According to DFT-r2SCAN, Ag3F4 [I4/mmm] has a conventional cell volume (14 atoms) of 207.6 Å³.
At the DFT-r2SCAN level, Bi2TeO6 [#64] shows a unit cell volume (Z = 4) of 483.5 Å³.
At the PBE+U level, Ni2MnNa3O6 [#12] shows a cell volume (24 atoms) of 250.6 Å³.
At the DFT-HSE06 level, Al5NbTi6 [#65] shows a unit cell volume (Z = 2) of 387.9 Å³.
At the DFT-r2SCAN level, A15 CrNb3 shows a volume of the conventional unit cell of 137.8 Å³ and a number of atoms in the cell of 8.
According to PET-OMAD-S (machine-learned potential), Al4ZnAg2Pd [#38] has a unit cell volume (16 atoms) of 249.6 Å³ and a volume per atom of 15.60 Å³.
According to r2SCAN+rVV10, SnCdN2 [#166] has a volume of the conventional unit cell (hexagonal axes) of 151.4 Å³ and a number of atoms in the cell of 12.
According to DFT-r2SCAN, Mn3Fe3SiBP [P-6] has a cell volume of 99.36 Å³, a number of atoms in the cell of 9 and a volume per atom of 11.04 Å³.
According to DFT-r2SCAN, MnNiN2 [I-42d] has a unit cell volume of 154.7 Å³, a number of atoms in the cell of 16 and a volume per atom of 9.669 Å³.
According to DFT-HSE06, Al2Ga4PSb3As2 [#1] has a cell volume of 304.1 Å³ and a number of atoms in the cell of 12.
According to DFT-r2SCAN, FeGeSe2 [#7] has a unit cell volume (8 atoms) of 192.6 Å³ and a volume per atom of 24.07 Å³.
At the DFT-r2SCAN level, AgAuZr4 [#123] shows a unit cell volume (Z = 1) of 127.3 Å³.